TiV$_2$SnO (space group Cmcm) / r²SCAN / volume of the conventional unit cell (Z = 4): 283.8 Å³
C15 SrRh$_2$ / PET-OMat-S (machine-learned potential) / volume of the conventional unit cell: 467.6 Å³ / number of formula units Z: 8